DFT (PBEsol) run on Cd2PbS4Sn in Pmmm finished: cell volume V (8 atoms) = 176.1 Å³
DFT (PBE) run on IrRu in P4/mmm finished: cell volume V = 28.23 Å³, number of formula units Z = 1
DFT-LDA run on BePRb in P63/mmc finished: cell volume = 126.9 Å³, number of atoms in the cell = 6
DFT (PBE) run on α-Ti in P63/mmc finished: conventional cell volume = 34.59 Å³, number of atoms in the cell = 2
r2SCAN meta-GGA run on Mo4GaGeC2 in P-6m2 finished: conventional cell volume = 106.5 Å³, number of formula units Z = 1
r²SCAN+rVV10 run on La4Ti2MgZnN2 in I4/mmm finished: volume of the conventional unit cell = 456.5 Å³, number of atoms in the cell = 20
PET-OMat-S+D3(BJ) (machine-learned potential) run on CdPbTe2 in R3m finished: unit-cell volume (hexagonal axes) = 451.0 Å³, number of formula units Z = 3, volume per atom = 37.59 Å³
r2SCAN meta-GGA run on HoRh3B in Pm-3m finished: cell volume = 71.95 Å³, number of atoms in the cell = 5, volume per atom = 14.39 Å³
r²SCAN+rVV10 run on SnBiSb2 in R-3m finished: conventional cell volume (hexagonal axes) = 359.2 Å³, number of formula units Z = 3
AM05 run on BaInGa2Ge in Imm2 finished: volume of the conventional unit cell (Z = 2) = 240.4 Å³
rigid-ion Morse (force field) run on Mg2O4Zr in C2/m finished: cell volume V (14 atoms) = 177.1 Å³
PET-OMat (a learned potential that was trained on PBE), at its own relaxed structure and not DFT's run on Rh2SnV in I4/mmm finished: cell volume (8 atoms) = 123.4 Å³
SCAN+rVV10 run on TaSnSe2 in P-6m2 finished: cell volume (Z = 1) = 92.78 Å³
AM05 run on C2GaSZr4 in P-6m2 finished: cell volume (Z = 1) = 126.4 Å³
PBE+D3 run on Li2Se4SnZn in Pc finished: unit cell volume = 385.4 Å³, number of formula units Z = 2
mBEEF run on ordered TaZrGe0.5Si0.5 in P4mm finished: conventional cell volume (6 atoms) = 105.1 Å³, volume per atom = 17.51 Å³
MACE-MPA-0 (machine-learned potential) run on CsLiNb2S6 in R32 finished: unit cell volume (hexagonal axes) = 673.3 Å³, number of formula units Z = 3
DFT (PBEsol) run on CuMg3O4 in Cmmm finished: volume of the conventional unit cell (Z = 2) = 149.9 Å³, volume per atom = 9.371 Å³
PET-OMat-S (machine-learned potential) run on Al2PTi6 in P-62m finished: volume of the conventional unit cell (9 atoms) = 147.2 Å³
r2SCAN meta-GGA run on B2GeIr2 in I4/mmm finished: conventional cell volume = 117.0 Å³, number of formula units Z = 2, volume per atom = 11.70 Å³
DFT-LDA run on AgNaSc2SeTe3 in P4/mmm finished: unit cell volume (8 atoms) = 190.1 Å³, volume per atom = 23.77 Å³
r2SCAN meta-GGA run on VNiRh6 in I4/mmm finished: volume of the conventional unit cell = 211.0 Å³, number of formula units Z = 2
DFT (PBEsol) run on Mg2O3V in P-3m1 finished: unit cell volume (Z = 1) = 53.99 Å³, volume per atom = 8.998 Å³
r²SCAN+U run on CaLaO6TcV in Pc finished: unit cell volume = 238.4 Å³, number of formula units Z = 2
r²SCAN+rVV10 run on BeNH in P6/m finished: cell volume = 248.8 Å³, number of formula units Z = 12
PET-OMAD-S (machine-learned potential) run on TiTaSi in I4/mmm finished: volume of the unit cell = 195.0 Å³, number of formula units Z = 4
r2SCAN meta-GGA run on Cs2TiF2Br4 in C2/m finished: conventional cell volume (18 atoms) = 589.6 Å³, volume per atom = 32.76 Å³
r2SCAN meta-GGA run on HfSi4TaTi2 in Pmmm finished: unit cell volume (8 atoms) = 124.0 Å³
r2SCAN meta-GGA run on Al4Ge3Ni3 in Im-3m finished: unit cell volume = 592.8 Å³, number of formula units Z = 4
DFT (PBEsol) run on GeInMn2 in I4mm finished: conventional cell volume (Z = 2) = 117.0 Å³
r2SCAN meta-GGA run on Al7Co2Fe5 in Cmmm finished: volume of the conventional unit cell = 341.9 Å³, number of atoms in the cell = 28
BLYP+SOC run on Br3Cs4Cu in Cmmm finished: unit cell volume (Z = 2) = 877.2 Å³